DFT results

r2SCAN meta-GGA run on pyrochlore Dy2V2O7 finished: cell volume (Z = 8) = 996.2 Å³, volume per atom = 11.32 Å³
MACE-MPA-0 (machine-learned potential) run on orthorhombic LuMnAl (No. 74) finished: cell volume (Z = 4) = 218.3 Å³
r2SCAN meta-GGA run on cubic V6IrCo (No. 200) finished: cell volume = 103.4 Å³, number of atoms in the cell = 8
HSE06 hybrid DFT run on cubic CeSn (No. 221) finished: cell volume = 60.14 Å³, number of formula units Z = 1, volume per atom = 30.07 Å³
r2SCAN meta-GGA run on trigonal Ti4Au2C2N (No. 164) finished: cell volume = 112.4 Å³, number of atoms in the cell = 9
GGA-PBEsol run on NiPdMn2 (I4/mmm) (remark: not the ground state) finished: cell volume (8 atoms) = 105.7 Å³
r2SCAN meta-GGA run on orthorhombic CaZnTi4O8 (No. 38) finished: cell volume (Z = 2) = 286.9 Å³
PET-OMat-S (machine-learned potential) run on monoclinic Ge5SnN8 (No. 6) finished: cell volume = 187.6 Å³, number of formula units Z = 1
SG4 run on monoclinic CuAgSi4Sb6 (No. 8) finished: cell volume (24 atoms) = 644.9 Å³, volume per atom = 26.87 Å³
MACE-MPA-0 (machine-learned potential) run on tetragonal CsK2Na (No. 123) finished: cell volume = 295.2 Å³, number of formula units Z = 1
GGA-PBEsol run on Ti3Mo2WB6 (C2) finished: cell volume (24 atoms) = 242.4 Å³
rMS-RPBEl run on Ba2Au3Sn4As (P-4m2) finished: cell volume (10 atoms) = 266.5 Å³
GGA-PBE run on Li3Y2MnAs4 (P-3m1) finished: cell volume = 410.0 Å³, number of atoms in the cell = 20, volume per atom = 20.50 Å³
GGA-PBEsol run on monoclinic Cu2CdGeS4 (No. 5) finished: cell volume (Z = 2) = 311.3 Å³
r2SCAN meta-GGA run on trigonal La3Al2I4 (No. 164) finished: cell volume = 335.3 Å³, number of formula units Z = 1
GGA-PBE run on CrVO4-type AlPO4 finished: cell volume = 241.2 Å³, number of formula units Z = 4